First-principles data

Calculations on rhombohedral Ir₃S₈ in R3̄ with DFT-PBEsol yield a unit cell volume (hexagonal axes) of 535.0 Å³ and a number of atoms in the cell of 33. With SevenNet-l3i5 (machine-learned potential), we obtain for BaMgBiH in P4/nmm a cell volume V (8 atoms) of 220.9 Å³. Calculations on tetragonal IScSe₂Sn in I4̄m2 with revPBE yield a unit cell volume (10 atoms) of 353.1 Å³. With DFT-PBEsol, we obtain for Ge3In2O6 in I4/mmm a volume of the unit cell of 311.5 Å³, a number of atoms in the cell of 22 and a volume per atom of 14.16 Å³. With r2SCAN+D3(BJ)+SOC, we obtain for monoclinic Br₂Cl₄Cs₂Th in C2/m a cell volume V of 630.3 Å³ and a number of atoms in the cell of 18. Calculations on tetragonal AuPtZr in I4mm with DFT-r2SCAN yield a volume of the unit cell of 108.3 Å³ and a number of formula units Z of 2. Calculations on In4As2S3 in P3m1 with r2SCAN+rVV10 yield a unit cell volume (Z = 1) of 233.8 Å³. Calculations on hexagonal CsSe in P6̄m2 with DFT-PBEsol yield a unit-cell volume (4 atoms) of 165.5 Å³.